DFT results

LiMg₂Tl (space group #225) was studied in r²SCAN, where its net magnetic moment equals 0.00 μB per formula unit. TmAg2In (space group Fm-3m) was studied in PW91 (remark: other calculations of this phase find no net moment), where its magnetic moment per formula unit equals 1.34 μB. Ra₄TiO₆ (space group #63) was studied in r²SCAN, where its magnetic moment equals 0.00 μB/formula unit. Within GGA-PBEsol, Pt2Co4Ni3IrAl10 (space group Cm) (remark: another spin order may be lower) is found to have a magnetic moment of 1.96 μB per formula unit. Within r²SCAN, MnCo₂Al₃ (space group #123) (remark: other calculations of this phase find no net moment) is found to have a M_tot of 2.71 μB per formula unit. Within r²SCAN, ZrTiB₄ (space group #71) is found to have a total spin moment per formula unit of 0.00 μB. Within r²SCAN+U, Mn2CrSbO6 (space group P21) is found to have a magnetic moment of 0.00 μB per formula unit. LiGdHfO₄ (space group #57) was studied in r²SCAN, where its total spin moment per formula unit equals 0.00 μB. Within HSEsol, In₁₅GeTe₈S₁₆ (space group #8) is found to have a total magnetic moment per formula unit of 0.00 μB. Si₂Se (space group #63) was studied in r²SCAN+rVV10, where its magnetic moment equals 0.00 μB per formula unit. Fe₃O₄F₂ (space group #12) was studied in r²SCAN+U, where its magnetic moment per formula unit equals 0.00 μB. Within HSE06+D3, SiAsH (space group #156) is found to have a net magnetic moment of 0.00 μB/formula unit. BaCrS3 (space group Immm) was studied in r²SCAN, where its M_tot equals 0.00 μB per formula unit. Within r²SCAN, Cu₂Be₂O₅ (space group #164) is found to have a net magnetic moment of 0.00 μB per formula unit. Within r²SCAN, ErNiSi (space group #62) (remark: 4f moments left out) is found to have a magnetic moment of 0.00 μB per formula unit. Na₅PuO₅ (space group #12) was studied in r²SCAN+U, where its total magnetic moment equals 0.00 μB per formula unit.